First-principles data

Within r²SCAN, Co3Ga4 intermetallic (R-3m) is found to have a per cent change in a-axis length for a unit-cell volume change of 1 per cent of 0.32 and a Δc/c (%) per 1% ΔV/V of 0.37.

the hafnium iridium carbide Hf2Ir6C (Fm-3m) was studied in HSE06, where its calculated band-gap energy equals 0.00 eV.

the magnesium manganese tungsten oxide MgMn2WO6 (P21/c) was studied in r2SCAN+U, where its r.m.s. amplitude of vibration of magnesium parallel to the a axis at 298 K equals 0.073 Å, its rms displacement of Mg along the b axis at 298 K equals 0.069 Å, its root-mean-square displacement of magnesium along the c axis at 298 K equals 0.078 Å, its r.m.s. amplitude of vibration of manganese parallel to the a axis at 298 K equals 0.092 Å, its rms displacement of Mn along the b axis at 298 K equals 0.086 Å and its root-mean-square displacement of manganese along the c axis at 298 K equals 0.101 Å.

cobalt mercury selenocyanate (HgCo(SeCN)4) (I-4) was studied in r²SCAN, where its Pugh's ductility index (B/G) equals 2.35, its longitudinal wave velocity equals 2.05 km s⁻¹, its shear-wave speed cs equals 1.07 km s⁻¹, its average sound velocity equals 1.19 km s⁻¹, its Debye characteristic temperature equals 127 K and its glass limit of κ_lat equals 0.30 W/m·K.

Within r²SCAN, the indium aluminum gallium arsenide In2AlGa3As6 (P1) (on the lattice of In2AlGa3P6) is found to have a lowest ω_opt(Γ) (< 0 if imaginary) of 43.65 cm⁻¹, a one-third of the trace of the high-frequency dielectric tensor of 10.11 and a polarization-averaged long-wavelength refractive index of 3.180.

Within r²SCAN, the potassium lithium rhodium oxide KLi6RhO6 (R-3m) is found to have a spectral reflectance R(λ) at 450 nm of 6 %, a spectral reflectance R(λ) at 550 nm of 14 %, a spectral reflectance R(λ) at 633 nm of 24 % and a spectral reflectance R(λ) at 650 nm of 24 %.

Al vacancy in Ga3Al2P3S3 (Pmm2) (in the growth that favours it most) was studied in r2SCAN with HSE06 band edges, where its defect formation energy at the valence band maximum (q = +3) equals 2.20 eV, its defect formation energy at the valence band maximum (q = +2) equals 2.64 eV, its defect formation energy at the valence band maximum (q = +1) equals 2.44 eV, its defect formation energy at the valence band maximum (q = 0) equals 3.13 eV, its defect formation energy at the valence band maximum (q = -1) equals 3.91 eV and its defect formation energy at the valence band maximum (q = -2) equals 5.52 eV.

C14H24N2NiO15P4 (C2/c) (at 2 GPa) was studied in LDA+U, where its highest spin moment of any atom equals 1.716 μB.

the hafnium tantalum nitride HfTaN (P4/nmm) was studied in r²SCAN, where its density of states at the Fermi level with spin-orbit coupling equals 0.45 per eV per atom and its cohesive energy including spin-orbit coupling equals 7.34 eV atom⁻¹.

lithium tetrahydroberyllate (Li2BeH4) (P21/c) was studied in r²SCAN, where its r.m.s. amplitude of vibration of hydrogen parallel to the a axis at 298 K equals 0.188 Å, its rms displacement of H along the b axis at 298 K equals 0.175 Å and its root-mean-square displacement of hydrogen along the c axis at 298 K equals 0.188 Å.

Li4CrTaO6 (C2) was studied in r2SCAN+U, where its me*[010] equals 1.2 m0, its me* (9° from a*) equals 3.0 m0 and its electron effective mass at 9° from the c axis equals 10 m0.

the lanthanum hafnium niobium oxide LaHfNbO5 (R-3m) was studied in r²SCAN, where its net spin moment equals 0.00 μB/atom.

Within r²SCAN, Pd5Au2 intermetallic (C2/c) is found to have a resistivity–mean free path product along the worst axis of 14.0 ×10⁻¹⁶ Ω m² and a transport spin polarization of 45 %.

In3SeS3 (I-43m) was studied in r²SCAN, where its In–S nearest-neighbor distance equals 2.68 Å and its In–Se nearest-neighbor distance equals 2.68 Å.

Within r2SCAN + SOC, holes in BaLa2TiN4 (Cmcm) (remark: The undoped crystal's own electrons and holes change the coefficient by 10 μV/K or more up to 10¹⁸ per cm³ at 900 K, and the second set's often at heavier doping and lower temperature too. Those values hang on the gap, and on giving electrons and holes the same relaxation time. r2SCAN usually makes a gap too narrow. HSE06 gives these bands a gap of 1.95 eV) is found to have an absolute Seebeck coefficient S(T = 300 K) at doping level N = 1e+18 cm⁻³ of 698 μV/K, an absolute Seebeck coefficient S(T = 300 K) at doping level N = 1e+19 cm⁻³ of 500 μV/K, an absolute Seebeck coefficient S(T = 300 K) at doping level N = 1e+20 cm⁻³ of 304 μV/K and an absolute Seebeck coefficient S(T = 300 K) at doping level N = 1e+21 cm⁻³ of 122 μV/K.

the magnesium rhodium cobalt silicide MgRhCoSi (F-43m) was studied in MS-B86bl, where its average DOS within approximately ±0.4 eV of the Fermi level equals 0.420 states/eV per atom.

CrSnGeO6 (P42nm) was studied in r2SCAN+U, where its principal EFG component Vzz at the Cr site equals -9.61 ×10²¹ V/m², its η of the EFG at Cr equals 0.28, its absolute value of eQV_zz/h at the chromium nucleus equals 34.8 MHz, its max. NQR freq. (Cr) equals 17.7 MHz, its principal EFG component Vzz at the Sn site equals 5.97 ×10²¹ V/m² and its η of the EFG at Sn equals 0.04.

Within HSEsol, VW intermetallic (Cmmm) is found to have an average DOS within approximately ±0.4 eV of the Fermi level of 0.717 states/eV per atom and a highest Γ-point phonon frequency of the simulation cell of 322.1 cm⁻¹.

Within r²SCAN, Nb2PtGa intermetallic (Pmmm) is found to have a C_abs/V of a small sphere in water (400–700 nm) of 11 μm²/μm³ and a C_abs/V of a small sphere in water (700–1350 nm) of 5.2 μm²/μm³.

The (311) facet of cubic barium bismuthate (Fm-3m) was studied in r²SCAN (remark: perhaps lowered by a distortion), where its surface energy per unit area equals 0.62 J m⁻².

Y3Rh7Zn2 intermetallic (R-3m) was studied in r²SCAN (remark: metallic, and in good metals electrons carry most of the heat), where its Pugh's ductility index (B/G) equals 2.81, its longitudinal wave velocity equals 5.14 km s⁻¹, its shear-wave speed cs equals 2.53 km s⁻¹, its average sound velocity equals 2.84 km s⁻¹, its Debye characteristic temperature equals 329 K and its glass limit of κ_lat equals 0.86 W/m·K.

Within HSE06, N-site S (S_N) in ZnGaON (Pca21) is found to have a (0/+1) donor level above the valence band of 2.65 eV and a donor ionization energy (0/+1) of 0.03 eV.

the calcium platinum oxide Ca2Pt3O8 (R-3m) was studied in r2SCAN + SOC (remark: The undoped crystal's own electrons and holes change the coefficient by 10 μV/K or more up to 10¹⁸ per cm³ at 900 K, and the second set's often at heavier doping and lower temperature too. Those values hang on the gap, and on giving electrons and holes the same relaxation time. r2SCAN usually makes a gap too narrow. HSE06 gives these bands a gap of 2.98 eV), where its intrinsic Seebeck coefficient along the a axis at 900 K equals -376 μV/K and its Seebeck coefficient Sc of the undoped material at 900 K equals -540 μV/K.

SrInAsO (P63mc) was studied in r²SCAN, where its heat of formation equals -1.68 eV atom⁻¹.